compound, space group, theory, repeat distance per layer in the bulk [Å], shortest interatomic distance between layers [Å]
Nb2PtSe2S4, C2/m, r2SCAN+rVV10, 6.00, 3.47